Computed values

At the r²SCAN+rVV10 shifted to the HSE06 gap level, Ba2CeAlS5 (Cmc21) shows a refractive index at long wavelengths of 2.08, an electronic permittivity of 4.33, a refractive index at 589 nm of 2.14, a birefringence at long wavelengths of 0.043, a birefringence at 589 nm of 0.050 and an onset of direct absorption at 1 per μm of 3.03 eV.
At the r2SCAN level, MnCoP2 (Pmc21) shows a bulk modulus of 164 GPa.
At the r2SCAN level, YCuZn (P-62m) shows a nearest neighbours (Cu–Zn) of 2.56 Å and a nearest neighbours (Y–Cu) of 2.88 Å.
According to r²SCAN+U, Rb2Li2PuO4 (C2/m) has a field gradient Vzz (Rb) of -4.44 ×10²¹ V/m², a field gradient's asymmetry (Rb) of 0.44, a quadrupole coupling size (Rb) of 14.3 MHz, a highest NQR line (Rb) of 7.39 MHz, a field gradient Vzz (Li) of 0.129 ×10²¹ V/m² and a field gradient's asymmetry (Li) of 0.15.
At the r2SCAN level, Pd2Pt2SeS3 (P-4m2, no. 115) shows a shear modulus of 24.7 GPa, a Young's modulus of 69.3 GPa, a Poisson ratio of 0.40, a density of 8.31 g/cm³, a hydrostatic bulk modulus of 112 GPa and a universal anisotropy index of 3.8.
At the r2SCAN level, Ba3Cu2Sc2O5S2 (I4/mmm, no. 139) shows an electronic permittivity of 5.35, an ionic permittivity of 16.7, a refractive index of 2.31, a birefringence of 0.109, a reflectance below the gap of 0.157 and an electronic polarisability of 33.0 Å³ per formula unit.
According to r²SCAN with HSE06 band edges, a Cl substitutional on O in GaVO4 (Cmcm, no. 63) (8f (0, 0.24, 0.03)) (remark: further charges may be stable) has an emission width at 300 K (hole capture at charge 0) of 0.64 eV.
According to r2SCAN, Ca3Ni2Pt7 (R-3m, no. 166) has an electrons per atom (filled shells, Ni 3d) of 8.9, a band centre from the Fermi level (filled shells, Ni 3d) of -1.59 eV, an electrons per atom (filled shells, Pt 5d) of 9.1 and a band centre from the Fermi level (filled shells, Pt 5d) of -3.44 eV.